Cs4TlI3Cl2 [P1] | PBEsol | formation energy from the elements: -1.61 eV per atom
Ti3MoSi4 [Pmmm] | HSE06 (remark: doubtful: it includes the strain energy of another functional's geometry) | formation energy from the elements: -0.46 eV per atom
InGa3PBi3 [P3m1] | r2SCAN+SOC | formation energy from the elements: 0.01 eV per atom
Ti3Co2Ir [P-3m1] | r2SCAN | formation energy from the elements: -0.63 eV per atom
NICl6 [P-42_1m] | SevenNet-l3i5+D3(BJ) (machine-learned potential) | formation energy from the elements: -0.01 eV per atom
SrRhSn [P4/nmm] | r2SCAN+rVV10 | formation energy from the elements: -0.69 eV per atom
ScAs3Se6 [Pm] | r2SCAN+rVV10 | formation energy from the elements: -0.58 eV per atom
Rb3Sc2CrS6 [C2/m] | r2SCAN | formation energy from the elements: -1.72 eV per atom
VFe2Cu [I-4m2] | PBEsol (remark: doubtful) | formation energy from the elements: 0.01 eV per atom
Bi2Te3O10 [C2/c] | PBEsol | formation energy from the elements: -1.12 eV per atom
zinc-blende boron phosphide | MACE-MPA-0 (a learned potential that was trained on PBE), at its own relaxed structure and not DFT's | formation energy from the elements: -0.41 eV per atom [expt.: formation enthalpy = -115.5 kJ/mol (cubic, 298 K)]
Pt3Au6Zn2Hg [Cmm2] | HSE06 | formation energy from the elements: -0.17 eV per atom
Lu2SnSe [R-3m] | optB88-vdW (remark: doubtful: the cell isn't fully relaxed) | formation energy from the elements: -1.09 eV per atom
ZrRhAs [Pnma] | r2SCAN | formation energy from the elements: -1.17 eV per atom
klockmannite copper(II) selenide [P6_3/mmc] | LDA | formation energy from the elements: -0.09 eV per atom [expt.: formation enthalpy = -39.5 kJ/mol (298 K)]
Na2AuBi [Cmcm] | r2SCAN+rVV10 | formation energy from the elements: -0.41 eV per atom
BaPH [R3m] | PBEsol | formation energy from the elements: -0.77 eV per atom
Rb2KF6 [Pm] | r2SCAN | formation energy from the elements: -2.00 eV per atom
Sr2MgBiSb [Cmc2_1] | r2SCAN+rVV10 | formation energy from the elements: -1.04 eV per atom
YScPtCu [Amm2] | r2SCAN | formation energy from the elements: -0.78 eV per atom
Tl3Pu2O7 [Cmmm] | r2SCAN+rVV10 | formation energy from the elements: -2.06 eV per atom
K2ThI4Br2 [C2/m] | r2SCAN+rVV10 | formation energy from the elements: -1.68 eV per atom
La4PtO8 [Cmmm] | r2SCAN+U+rVV10 | formation energy from the elements: -3.01 eV per atom
CaYSi2 [Cmcm] | r2SCAN | formation energy from the elements: -0.72 eV per atom
Ba2CuS2Br2 [I4/mmm] | r2SCAN+rVV10 | formation energy from the elements: -1.89 eV per atom
U3P2S [P-3m1] | r2SCAN | formation energy from the elements: -1.50 eV per atom
Cu2MoO5 [P21/c] | r2SCAN+U | formation energy from the elements: -1.35 eV per atom
CaAu2InS4 [I-42m] | PBEsol | formation energy from the elements: -0.67 eV per atom
KSiH3 [P21/m] | r2SCAN | formation energy from the elements: -0.18 eV per atom
Ti4Ga2GeC [P-6m2], 2 + 2 superlattice | LDA (remark: doubtful: it includes the strain energy of another functional's geometry) | formation energy from the elements: -0.58 eV per atom
BiTaF8 [P2_1/m] | r2SCAN+rVV10 | formation energy from the elements: -3.15 eV per atom
Ca2LaZn2Si2O8(AsO4) [I4_1/acd] | r2SCAN | formation energy from the elements: -2.69 eV per atom